AgLi3(1 1 0) surface (space group Fm-3m)
functional: r²SCAN
E_ads(H) from r2SCAN: -0.66 eV
E_ads(S) from r2SCAN: -2.93 eV
E_ads(H) − E_ads(S) (r2SCAN): 2.27 eV

CeRh3B (space group Pm-3m), (100) surface
functional: r²SCAN
E_ads(H) from r2SCAN: -0.96 eV
E_ads(S) from r2SCAN: -2.975 eV
E_ads(H) − E_ads(S) (r2SCAN): 2.02 eV

Zn8Cu6Ni (space group P-3m1), slab: large
functional: r²SCAN
E_ads(H) from r2SCAN: -0.46 eV
E_ads(S) from r2SCAN: -1.71 eV
E_ads(H) − E_ads(S) (r2SCAN): 1.24 eV